When Hf1 O8 Ti2 Zr1 (C222, No. 21) is calculated with LDA, the volume of the unit cell (24 atoms) is 297.7 Å³. When LaRh (Cmcm) is calculated with PBE0, the volume of the unit cell (8 atoms) is 188.7 Å³. We ran LDA on Ge1 Si1 (R-3m, No. 166) and found that its volume of the unit cell (hexagonal axes) is 495.2 Å³ and its number of formula units Z is 12. When Bi1 Na2 (P-62c, No. 190) is calculated with r2SCAN, the volume of the unit cell (Z = 6) is 525.8 Å³.